Simulation summary

formula  symmetry  case  method  E_f(q = +1, E_F = E_VBM) [eV]  E_f(q = 0, E_F = E_VBM) [eV]  E_f(q = -1, E_F = E_VBM) [eV]  E_f(q = -2, E_F = E_VBM) [eV]
orthorhombic CsTbZnSe3  #63  Fe_{Zn}, growth conditions giving the lowest defect formation energy  r2SCAN+rVV10 with HSE06 band edges  -0.78  0.23  2.16  5.29